DFT results

Compound	Symmetry	Functional	κL along a at 300 K (BTE, r2SCAN) [W m-1 K-1]	κph(300 K) parallel to b from the Peierls–Boltzmann equation at the r²SCAN level [W m-1 K-1]	Lattice thermal conductivity along the c axis at 300 K (BTE, r2SCAN) [W m-1 K-1]	r2SCAN BTE mean free path Λ50 at 50% thermal conductivity accumulation at 300 K [nm]	Isotope-pure κph at T = 300 K, averaged over directions (BTE, r2SCAN) [W m-1 K-1]	Γ_4ph/Γ_total of heat-carrying phonons at 300 K (r2SCAN, BTE) [%]
Ba2ZnAs2	Ibam	r²SCAN	1.39	1.15	1.76	21.6	1.44	5.7